Simulation summary

r2SCAN gives InPtPdMg in F-43m, No. 216 a states at Fermi level with spin-orbit coupling of 0.36 per eV per atom.
r²SCAN+rVV10 predicts that Pu2PaRb3Te6 in C2/m, No. 12 has a states at Fermi level with spin-orbit coupling of 0.84 per eV per atom.
r2SCAN gives In4Pt4Ba3 in Immm, No. 71 a states at Fermi level with spin-orbit coupling of 0.36 per eV per atom.
r2SCAN gives Ba2CuAu3Al4 in P-4m2 a states at Fermi level with spin-orbit coupling of 0.59 per eV per atom.
r2SCAN predicts that TaZnGa2 in P4/mmm has a states at Fermi level with spin-orbit coupling of 0.43 per eV per atom.
r2SCAN predicts that Mn2Co2Ir2GaAl in P-4m2 has a states at Fermi level with spin-orbit coupling of 0.31 per eV per atom.
r2SCAN gives Hf3Pd4As4 in Pm a states at Fermi level with spin-orbit coupling of 0.08 per eV per atom.
r2SCAN gives Fe4Hf4Si7 in I4/mmm, No. 139 a states at Fermi level with spin-orbit coupling of 0.35 per eV per atom and a cohesive energy with spin-orbit coupling of 5.64 eV/atom.
r2SCAN gives SnFeMn in Cmcm, No. 63 a states at Fermi level with spin-orbit coupling of 0.46 per eV per atom.
r²SCAN+rVV10 gives Bi2Yb in Cmcm, No. 63 a states at Fermi level with spin-orbit coupling of 0.81 per eV per atom.
r2SCAN gives Ir9TaSc2 in P4/mmm, No. 123 a states at Fermi level with spin-orbit coupling of 0.86 per eV per atom and a cohesive energy with spin-orbit coupling of 6.78 eV/atom.
r2SCAN predicts that AlIrMnCr in F-43m, No. 216 has a states at Fermi level with spin-orbit coupling of 0.42 per eV per atom and a cohesive energy with spin-orbit coupling of 4.72 eV/atom.
r2SCAN gives Ir2CoHf3 in Cmmm, No. 65 a states at Fermi level with spin-orbit coupling of 0.43 per eV per atom and a cohesive energy with spin-orbit coupling of 6.73 eV/atom.
r²SCAN+rVV10 gives Sc2Te3 in C2/m, No. 12 a states at Fermi level with spin-orbit coupling of 0.02 per eV per atom.
r²SCAN+rVV10 predicts that CsTl4Sb2 in Cmmm has a states at Fermi level with spin-orbit coupling of 0.37 per eV per atom.
r²SCAN+rVV10 predicts that MnSbSe4 in C2/m has a states at Fermi level with spin-orbit coupling of 0.27 per eV per atom.
r2SCAN gives Ni2Zn3Sn2 in P63/mmc a states at Fermi level with spin-orbit coupling of 0.28 per eV per atom.
r2SCAN gives WNi9Si2 in P4/mmm a states at Fermi level with spin-orbit coupling of 0.68 per eV per atom and a cohesive energy with spin-orbit coupling of 5.10 eV/atom.
r2SCAN predicts that ThNiSi3 in Cmmm has a states at Fermi level with spin-orbit coupling of 0.28 per eV per atom.
r2SCAN predicts that ordered Pt3In0.5Ga0.5 in P4/mmm, No. 123 has a states at Fermi level with spin-orbit coupling of 0.70 per eV per atom.
r2SCAN gives HfSc2N2 in R-3m, No. 166 a states at Fermi level with spin-orbit coupling of 0.37 per eV per atom and a cohesive energy with spin-orbit coupling of 6.40 eV/atom.
r2SCAN predicts that Ta2Cr4Zn3N3 in C2/c has a states at Fermi level with spin-orbit coupling of 0.38 per eV per atom and a cohesive energy with spin-orbit coupling of 4.45 eV/atom.
r²SCAN+rVV10 predicts that RhMnSb6 in C2/m, No. 12 has a states at Fermi level with spin-orbit coupling of 0.32 per eV per atom.
r²SCAN+rVV10 predicts that Sc6Sn2BiTe3 in C2/m has a states at Fermi level with spin-orbit coupling of 0.26 per eV per atom.
r2SCAN predicts that RuIrO4 in Cmmm has a states at Fermi level with spin-orbit coupling of 0.35 per eV per atom and a cohesive energy with spin-orbit coupling of 5.07 eV/atom.
r2SCAN predicts that ZnAu5Ag in P4/mmm, No. 123 has a states at Fermi level with spin-orbit coupling of 0.30 per eV per atom.
r2SCAN predicts that MgCu2-type Pt2Yb has a states at Fermi level with spin-orbit coupling of 1.97 per eV per atom.
r2SCAN predicts that Al2Co3Hf in P-3m1, No. 164 has a states at Fermi level with spin-orbit coupling of 0.27 per eV per atom and a cohesive energy with spin-orbit coupling of 5.03 eV/atom.
r2SCAN gives RuUB4 in Cmmm, No. 65 a states at Fermi level with spin-orbit coupling of 0.55 per eV per atom.
r2SCAN gives Zn2Au3Sr in P6/mmm, No. 191 a states at Fermi level with spin-orbit coupling of 0.40 per eV per atom.
r²SCAN+rVV10 gives Pt2Te4Cl in R-3m, No. 166 a states at Fermi level with spin-orbit coupling of 0.29 per eV per atom.
r2SCAN predicts that Pt2Sr2O7 in Fd-3m, No. 227 has a states at Fermi level with spin-orbit coupling of 0.45 per eV per atom.